Simulation summary

| Compound | Space group | Case | Method | Result |
|---|---|---|---|---|
| InGa2AlO6 | C2/c | calculated at 600 K | r²SCAN | cubic anharmonic force as a percentage of the harmonic force at classical thermal displacements 20; % of heat-carrying phonon scattering from 4ph processes 7; 100 × κC/(κP + κC) 9 |
| FeNi5Ga2(100) slab | I4/mmm | film thickness 7.3 Å | r²SCAN | surface energy 1.9 J/m^2 |